At the r²SCAN+rVV10 level, LaCu<sub>2</sub>In<sub>2</sub> (1 0 0) (space group C2/m, no. 12) shows a surface energy of 1.2 J/m2.
At the r2SCAN level, iridium sesquisulfide (0 0 1) (space group Pbcn, no. 60) (half a plane of S termination above S and Ir) shows a surface energy of 1.5 J/m2.
According to r2SCAN, the (001) surface of Sr2LaTe3 (space group I4/mmm) has a surface energy of 0.3 J/m2.
According to r2SCAN, Ag<sub>3</sub>F<sub>8</sub> (0 1 0) (space group P2<sub>1</sub>/c, no. 14) has a surface energy of 0.3 J/m2.